{"formula": "CsBi(SeO₄)₂", "sg": "R-3", "xc": "r2SCAN meta-GGA", "average Cs vibrational frequency ωav [1/cm]": 52, "average Bi vibrational frequency ωav [1/cm]": 88, "average Se vibrational frequency ωav [1/cm]": 325, "average O vibrational frequency ωav [1/cm]": 411}
{"formula": "Si₃C", "sg": "P-4m2", "xc": "r2SCAN meta-GGA", "average Si vibrational frequency ωav [1/cm]": 371, "average C vibrational frequency ωav [1/cm]": 557}
{"formula": "Ba₂Ag(PO₄)₂", "sg": "C2/m", "xc": "r2SCAN meta-GGA", "average Ag vibrational frequency ωav [1/cm]": 148, "average Ba vibrational frequency ωav [1/cm]": 101, "average P vibrational frequency ωav [1/cm]": 622, "average O vibrational frequency ωav [1/cm]": 476}
{"formula": "SrMg₂O₃", "sg": "Immm", "xc": "r2SCAN meta-GGA", "average Sr vibrational frequency ωav [1/cm]": 132, "average Mg vibrational frequency ωav [1/cm]": 366, "average O vibrational frequency ωav [1/cm]": 401}
{"formula": "Cu₂ZnSnSe₃S", "sg": "P1", "xc": "r2SCAN meta-GGA", "average Cu vibrational frequency ωav [1/cm]": 116, "average Zn vibrational frequency ωav [1/cm]": 142, "average Sn vibrational frequency ωav [1/cm]": 138, "average Se vibrational frequency ωav [1/cm]": 156, "average S vibrational frequency ωav [1/cm]": 263}
{"formula": "thallium chloride", "sg": "Cmcm", "xc": "r2SCAN+rVV10", "average Tl vibrational frequency ωav [1/cm]": 44, "average Cl vibrational frequency ωav [1/cm]": 113}
{"formula": "Cd₂ZnO₃", "sg": "Imm2", "xc": "r2SCAN meta-GGA", "average phonon frequency [1/cm]": 273, "TD derived from the average phonon frequency [K]": 524, "widest phononic band gap [1/cm]": 120, "zero-point energy (ZPE) [meV/atom]": 50.8, "heat capacity per unit mass at constant volume and 298 K [J g⁻¹ K⁻¹]": 0.370}
{"formula": "SnTa₃S₆", "sg": "P6₃/mcm", "xc": "r2SCAN meta-GGA", "average Sn vibrational frequency ωav [1/cm]": 72, "average Ta vibrational frequency ωav [1/cm]": 148, "average S vibrational frequency ωav [1/cm]": 303}
{"formula": "C₁₄H₁₂CdN₈S₂", "sg": "P-1", "xc": "r2SCAN+rVV10", "average Cd vibrational frequency ωav [1/cm]": 103, "average C vibrational frequency ωav [1/cm]": 840, "average N vibrational frequency ωav [1/cm]": 658, "average H vibrational frequency ωav [1/cm]": 1637, "average S vibrational frequency ωav [1/cm]": 231}
{"formula": "CaFe₂Si₂", "sg": "I4/mmm", "xc": "r2SCAN meta-GGA", "average Ca vibrational frequency ωav [1/cm]": 201, "average Fe vibrational frequency ωav [1/cm]": 202, "average Si vibrational frequency ωav [1/cm]": 300}
{"formula": "Rb2SnO2", "sg": "P212121", "xc": "r2SCAN meta-GGA", "average Rb vibrational frequency ωav [1/cm]": 79, "average Sn vibrational frequency ωav [1/cm]": 144, "average O vibrational frequency ωav [1/cm]": 334}
{"formula": "Mn₃Fe₃Si₂", "sg": "R3m", "xc": "r2SCAN meta-GGA", "average Mn vibrational frequency ωav [1/cm]": 222, "average Fe vibrational frequency ωav [1/cm]": 215, "average Si vibrational frequency ωav [1/cm]": 280}
{"formula": "Li₄(OH)₃Cl", "sg": "P2₁/m", "xc": "r2SCAN meta-GGA", "average Li vibrational frequency ωav [1/cm]": 421, "average O vibrational frequency ωav [1/cm]": 371, "average H vibrational frequency ωav [1/cm]": 1625, "average Cl vibrational frequency ωav [1/cm]": 136}
{"formula": "CuCdVO₄", "sg": "Cmcm", "xc": "r2SCAN meta-GGA", "average Cu vibrational frequency ωav [1/cm]": 118, "average Cd vibrational frequency ωav [1/cm]": 124, "average V vibrational frequency ωav [1/cm]": 394, "average O vibrational frequency ωav [1/cm]": 412}
{"formula": "Zn₂Ga₂O₅", "sg": "R3m", "xc": "r2SCAN meta-GGA", "average Zn vibrational frequency ωav [1/cm]": 194, "average Ga vibrational frequency ωav [1/cm]": 226, "average O vibrational frequency ωav [1/cm]": 467}
{"formula": "holmium oxysulfide", "sg": "P-3m1", "xc": "r2SCAN meta-GGA", "average Ho vibrational frequency ωav [1/cm]": 140, "average O vibrational frequency ωav [1/cm]": 429, "average S vibrational frequency ωav [1/cm]": 249}